Calculated properties

Li3NbS4 (I-43m) | r²SCAN | hull distance: 0.0 meV atom⁻¹ | E_coh: 4.23 eV per atom | density: 2.92 g/cm3 [expt.: Li3NbS4 (rock salt): density = 2.92 g/cm³ (powder, mechanochemically prepared, may contain amorphous phase, gas pycnometry)]
potassium monoferrite (Pbca) | r²SCAN+D3 | computed bandgap energy: 2.75 eV
LiCaMnF6 (C2/c) | r²SCAN+U | atomic volume: 12.3 Å3/atom
Fr2TcF6 (P-3m1) | r²SCAN | mean Fr on-site force constant: 34 N/m | mean Tc on-site force constant: 653 N/m | mean F on-site force constant: 120 N/m